Computed values

Calculations on Ba2SrWO6 (Fm-3m, No. 225) with HSE yield a conventional cell volume (Z = 4) of 635.4 Å³.

With r²SCAN, we obtain for FeCo3Ge (Cmcm) a conventional cell volume of 229.0 Å³ and a number of formula units Z of 4.